Task: estimate the DFT-r2SCAN result for BaInGa2 [Pnma].
Answer: reflectivity at 450 nm 55 %, reflectivity at 550 nm 57 %, reflectivity at 633 nm 58 % and reflectivity at 650 nm 58 %

Task: estimate the DFT-r2SCAN result for Hf2GaBi3 [P-4m2].
Answer: reflectivity at 450 nm 50 %, reflectivity at 550 nm 51 %, reflectivity at 633 nm 48 % and reflectivity at 650 nm 48 %

Q: What does DFT-r2SCAN give for Ni2RhP [Cmcm]?
A: The reflectivity at 450 nm is 49 %, the reflectivity at 550 nm is 56 %, the reflectivity at 633 nm is 56 % and the reflectivity at 650 nm is 57 %.

Q: What does DFT-r2SCAN give for SmIrSb [Pnma]?
A: The reflectivity at 450 nm is 41 %, the reflectivity at 550 nm is 39 %, the reflectivity at 633 nm is 43 % and the reflectivity at 650 nm is 44 %.

Q: What does DFT-r2SCAN give for La6AgAu5 [Immm]?
A: The reflectivity at 450 nm is 49 %, the reflectivity at 550 nm is 69 %, the reflectivity at 633 nm is 57 % and the reflectivity at 650 nm is 56 %.

Q: What does DFT-r2SCAN give for Zn2SiAs3 [Imm2]?
A: The reflectivity at 450 nm is 34 %, the reflectivity at 550 nm is 30 %, the reflectivity at 633 nm is 39 % and the reflectivity at 650 nm is 40 %.

Task: estimate the DFT-r2SCAN result for MgIn4Sn [C2/c].
Answer: reflectivity at 450 nm 87 %, reflectivity at 550 nm 87 %, reflectivity at 633 nm 87 % and reflectivity at 650 nm 87 %

Q: What does DFT-r2SCAN give for Sr2Pd6As [C2/m]?
A: The reflectivity at 450 nm is 46 %, the reflectivity at 550 nm is 48 %, the reflectivity at 633 nm is 52 % and the reflectivity at 650 nm is 53 %.

Q: What does DFT-r2SCAN give for Sc2IrGa6 [Cmmm]?
A: The reflectivity at 450 nm is 48 %, the reflectivity at 550 nm is 52 %, the reflectivity at 633 nm is 54 % and the reflectivity at 650 nm is 55 %.

Q: What does DFT-r2SCAN give for Ba2Pt3InGa4 [P-4m2]?
A: The reflectivity at 450 nm is 48 %, the reflectivity at 550 nm is 61 %, the reflectivity at 633 nm is 58 % and the reflectivity at 650 nm is 60 %.

Q: What does DFT-r2SCAN give for La2Ni4Ga3 [Cmce]?
A: The reflectivity at 450 nm is 50 %, the reflectivity at 550 nm is 54 %, the reflectivity at 633 nm is 57 % and the reflectivity at 650 nm is 56 %.

Q: What does DFT-r2SCAN give for LaMn2Rh3 [P6/mmm]?
A: The reflectivity at 450 nm is 54 %, the reflectivity at 550 nm is 56 %, the reflectivity at 633 nm is 61 % and the reflectivity at 650 nm is 61 %.

Task: estimate the DFT-r2SCAN result for Cu2GaAl2 [Pmmn].
Answer: reflectivity at 450 nm 66 %, reflectivity at 550 nm 63 %, reflectivity at 633 nm 59 % and reflectivity at 650 nm 59 %

Q: What does DFT-r2SCAN give for La3Ni4Zn7 [C2/m]?
A: The reflectivity at 450 nm is 58 %, the reflectivity at 550 nm is 59 %, the reflectivity at 633 nm is 62 % and the reflectivity at 650 nm is 62 %.

Task: estimate the DFT-r2SCAN result for Sc6Mg2ON [Fm-3m].
Answer: reflectivity at 450 nm 39 %, reflectivity at 550 nm 49 %, reflectivity at 633 nm 46 % and reflectivity at 650 nm 45 %

Q: What does DFT-r2SCAN give for BaCa4Zn2 [Cmmm]?
A: The reflectivity at 450 nm is 48 %, the reflectivity at 550 nm is 62 %, the reflectivity at 633 nm is 66 % and the reflectivity at 650 nm is 67 %.